Simulation summary

Au(001) on YF3(001) (β-YF3 structure) by r²SCAN+rVV10 (remark: this method failed a lab check: a work of adhesion's change between two substrates) → work of separation 0.57 J/m², work of adhesion (at most twice the metal's surface energy) 0.57 J/m², contact angle 126 degrees